Simulation summary

We ran r²SCAN+U on NiCl2 in P6_3mc and found that its calculated smallest direct gap is 3.33 eV. In experiments on NiCl2 (R-3m), the band gap is 4.7 eV.
When LaScSe3 in Cmcm is calculated with DFT-HSE06, the calculated smallest direct gap is 1.45 eV.
We ran r²SCANh on LuTaO3(TeO3) in Pna2_1 and found that its calculated smallest direct gap is 4.14 eV, its calculated SOC-corrected band gap is 3.95 eV, its calculated density is 8.01 g/cm³ and its decomposition energy ΔEd (compound minus competing phases) is 98 meV per atom.
When SrSnN2 in I-42d is calculated with PBE0, the calculated smallest direct gap is 2.92 eV and the calculated density is 5.74 g/cm³.